## F1 K2 N2 (010) in C2/m, #12, 3.8 Å thin film
BLYP results
calculated bandgap energy: 0.00 eV

## neodymium copper oxide (Nd2CuO4) in Cmce, #64
r²SCAN+U results
net moment of the non-4f electrons: 0.00 μB per formula unit

## PdV2S2Se4 in C2/m, neutral Pd-on-S antisite, 27-atom cell, from the pure elements
SCAN+rVV10 results
remark: doubtful: it includes the strain energy of another functional's geometry
defect formation energy: 1.83 eV

## F2 O3 P1 Y3 Zn1 in P4/nmm, #129
DFT-r2SCAN results
magnetization M: 0.00 μB per atom